Task: estimate the LDA result for PtIrCoTi [P4_222, no. 93] (remark: another spin order may be lower).
Answer: magnetic moment 1.42 μB per formula unit

Q: What does LDA give for ZrCl [P-3m1]?
A: The net magnetic moment per formula unit is 0.00 μB.

Task: estimate the PBE0 result for baddeleyite (zirconia).
Answer: magnetic moment 0.00 μB/formula unit

Q: What does r2SCAN+U+rVV10 give for SnZrGeO6 [P4_2nm, no. 102]?
A: The magnetic moment is 0.00 μB per formula unit.

Q: What does optB88-vdW give for SrMn2F6 [P-31m]?
A: The magnetic moment is 10.00 μB/formula unit.

Q: What does r2SCAN give for SnCdAg2Te3S [Cm, no. 8]?
A: The magnetic moment per formula unit is 0.00 μB.

Q: What does r2SCAN+U give for CaNi3C4O12 [R32, no. 155]?
A: The magnetic moment is 2.0 μB/formula unit.

Task: estimate the PBE result for Ni3CoLiSi3 [R3, no. 146].
Answer: net magnetic moment 0.00 μB/formula unit

Q: What does HSE06 give for ZnCu2SiTe3S [Cm, no. 8]?
A: The total spin moment is 0.00 μB/formula unit.

Q: What does r2SCAN+U+rVV10 give for wurtzite cobalt(II) oxide?
A: The net magnetic moment is 0.00 μB/formula unit.

Q: What does r2SCAN+rVV10 give for Np2KCl8 [P-1, no. 2]?
A: The total spin moment is 7.00 μB per formula unit.

Q: What does LDA give for Ni3Pd2Co2 [Imm2, no. 44] (remark: another spin order may be lower)?
A: The magnetic moment is 6.16 μB/formula unit.

Task: estimate the r2SCAN result for Cd15PdO8Te8 [C2].
Answer: total magnetic moment per formula unit 0.00 μB

Q: What does HSE06 give for SnSr2 [Fm-3m, no. 225]?
A: The net moment per formula unit is 0.00 μB.

Task: estimate the r2SCAN result for Mg2BaGe2 [P4/nmm, no. 129].
Answer: net moment per formula unit 0.00 μB

Task: estimate the r2SCAN+U result for ZnFeC2O6 [R-3, no. 148].
Answer: magnetic moment 0.00 μB/formula unit